VNb9O25 [I-4, No. 82], p-type transport by HSE06 with spin–orbit coupling (remark: The holes are so heavy that they may hop rather than move in bands, which the calculation assumes) -> thermoelectric power at room temperature and a carrier density of 1e+18 cm⁻³ 657 uV/K, thermoelectric power at room temperature and a carrier density of 1e+19 cm⁻³ 459 uV/K, thermoelectric power at room temperature and a carrier density of 1e+20 cm⁻³ 263 uV/K, thermoelectric power at room temperature and a carrier density of 1e+21 cm⁻³ 90 uV/K
LiTlZnTe2 [C2/m] by r2SCAN+rVV10 shifted to the HSE06 gap -> calculated absorption onset energy minus bandgap 0.29 eV, direct optical absorption onset E_onset at 10 μm⁻¹ 2.57 eV, direct absorption coefficient at 589 nm 0.62 per μm, photovoltaic efficiency limit of a 0.5 μm film from direct optical transitions 17.2 %
Cu2Rb3Cl7 [Ccce, No. 68] by r2SCAN+rVV10 -> stiffness matrix element C11 37.9 GPa, stiffness matrix element C12 14.7 GPa, stiffness matrix element C13 10.6 GPa, stiffness matrix element C22 57.1 GPa, stiffness matrix element C23 14.7 GPa, stiffness matrix element C33 37.9 GPa
TaMnMg2O6 [P2_1/m, No. 11] by HSE06 -> magnitude of the largest Mn magnetic moment within atomic spheres 3.35 Bohr magnetons
R-3c Al2O3(0001) on P-3m1 SrZn2As2(0001) by r2SCAN+rVV10 -> interfacial work of separation 0.97 J/m², shortest nearest-neighbour distance across the interface 2.05 Å, interface dipole potential step ΔV -0.20 eV
EuSi6 [Cmcm, No. 63] by r2SCAN -> incompressibility 84 GPa
SrPd2InSn [P21/m] by r2SCAN -> shortest Pd–Sn bond length 2.64 Å, shortest Pd–In bond length 2.74 Å, shortest Sr–Pd bond length 3.29 Å
bixbyite indium(III) oxide, Si_In–Zn_In center by r2SCAN (remark: the host may rearrange around Si_In–Zn_In(+2)) -> double donor level (2+/+) above Ev -0.15 eV
CsTe4 [P21/c] by r2SCAN+rVV10 -> stiffness matrix element C11 25.4 GPa, stiffness matrix element C12 9.6 GPa, stiffness matrix element C13 15.6 GPa, stiffness matrix element C22 42.0 GPa, stiffness matrix element C23 10.8 GPa, stiffness matrix element C33 22.5 GPa
Al4CdAs4S [R3m, No. 160], p-type transport by r2SCAN with spin–orbit coupling -> thermoelectric power at 600 K and a carrier density of 1e+18 cm⁻³ 546 uV/K, thermoelectric power at 600 K and a carrier density of 1e+19 cm⁻³ 352 uV/K, thermoelectric power at 600 K and a carrier density of 1e+20 cm⁻³ 184 uV/K, thermoelectric power at 600 K and a carrier density of 1e+21 cm⁻³ 83 uV/K
CoZnO3 [C2/c, No. 15], 600 K by r2SCAN+U -> frequency at 50% cumulative lattice thermal conductivity 59 cm^-1, frequency at 90% cumulative lattice thermal conductivity 142 cm^-1
Sc2B3C2 [Cmmm, No. 65] by r2SCAN -> shortest B–C bond length 1.42 Å, shortest Sc–C bond length 2.36 Å
WCuBa2O6 [I4/mmm, No. 139] by HSE06 -> calculated band gap 3.71 eV
TaScC2 [R-3m, No. 166] by r2SCAN -> small-sphere absorption in water over the 400–700 nm range 16 μm²/μm³, small-sphere absorption in water over the 700–1350 nm range 6.5 μm²/μm³
La2CuAg [Pmc21] by r2SCAN -> real part of the dielectric constant at a wavelength of 633 nm -8.8, ε″(633 nm) 13
SnMg3Se4 [Cmmm, No. 65] by PBEsol -> θD from elastic constants 321.4 K
Cr2AgO6 [P-1, No. 2] by r2SCAN+U -> valence band edge splitting ΔEv between spin channels 0.85 eV, fully spin-polarised energy range at the bottom of the conduction band 0.22 eV
Ni4Sc3P4 [Immm, No. 71] by r2SCAN -> stiffness matrix element C11 289 GPa, stiffness matrix element C12 124 GPa, stiffness matrix element C13 93.0 GPa, stiffness matrix element C22 239 GPa, stiffness matrix element C23 84.9 GPa, stiffness matrix element C33 334 GPa
AuAgBaSb2 [I-4m2, No. 119] by r2SCAN+rVV10 -> real part of the dielectric constant at a wavelength of 633 nm 3.7, ε″(633 nm) 17
TlH2PO3Se [Cm] by HSE06 -> calculated band gap 3.90 eV
distorted infinite-layer FeCaO2, 600 K by r2SCAN+U -> phonon thermal conductivity 4.3 W/m·K, phonon thermal conductivity of the isotopically pure crystal 4.3 W/m·K, lattice thermal conductivity at a grain size of 100 nm 3.6 W/m·K, phonon thermal diffusivity Dph 1.4 mm²/s, isochoric heat capacity Cv 3.08 MJ/(m³ K), heat-capacity-weighted anharmonic phonon linewidth as a percentage of frequency 5.9
Ni2FeO4 [Fd-3m] by r2SCAN+U -> net magnetization 0.29 μB per atom
PdMg11Ba [C2/m, No. 12] by r2SCAN -> real part of the dielectric constant at a wavelength of 633 nm -19, ε″(633 nm) 15
PtHf2S6 [P-3m1, No. 164] by RPA@r2SCAN -> heat of formation -1.38 eV per atom
NbTaGa2Ba2O10 [P-1, No. 2], (001)-plane biaxial strain: -1.2% by r2SCAN -> volume per atom 14.0 Å3/atom
WMnCu6Se8 [F-43m, No. 216] by r2SCAN+rVV10 -> calculated band gap 0.00 eV
hexagonal perovskite Nb4Ba5O15(0001) surface, terminated by Ba over 3 O by r2SCAN -> calculated forbidden gap width at the crystal surface 3.21 eV
Mg5SrGe2 [Immm, No. 71] by r2SCAN -> stiffness matrix element C11 93.3 GPa, stiffness matrix element C12 18.2 GPa, stiffness matrix element C13 21.9 GPa, stiffness matrix element C22 103 GPa, stiffness matrix element C23 23.4 GPa, stiffness matrix element C33 88.0 GPa
SrBaTe4 [P4/nbm, No. 125] by r2SCAN with spin–orbit coupling (remark: The undoped crystal's own electrons and holes change the coefficient by 10 μV/K or more up to 10¹⁸ per cm³ at 600 K and up to 10¹⁹ at 900 K, and the second set's often at heavier doping and lower temperature too. Those values hang on the gap, and on giving electrons and holes the same relaxation time. r2SCAN usually makes a gap too narrow. HSE06 gives these bands a gap of 0.94 eV) -> intrinsic Seebeck coefficient along the a axis at 600 K -28 uV/K, intrinsic Seebeck coefficient along the a axis at 900 K -29 uV/K, thermoelectric power of the undoped crystal parallel to the c axis at room temperature 64 uV/K
Ti5CuGa4 [P4/mmm] by r2SCAN -> slope of ln(magnetic moment) vs. ln(volume) 1.90, bulk modulus 128 GPa
SnMg2SiAs4 [I-4, No. 82], p-type transport by HSE06 with spin–orbit coupling -> thermoelectric power at 900 K and a carrier density of 1e+18 cm⁻³ 696 uV/K, thermoelectric power at 900 K and a carrier density of 1e+19 cm⁻³ 498 uV/K, thermoelectric power at 900 K and a carrier density of 1e+20 cm⁻³ 305 uV/K, thermoelectric power at 900 K and a carrier density of 1e+21 cm⁻³ 139 uV/K
a-ZrO2/AlCo interface by r2SCAN (remark: a learned potential made the glass; this method failed a lab check: effective work function on HfO₂) -> effective work function 3.977 eV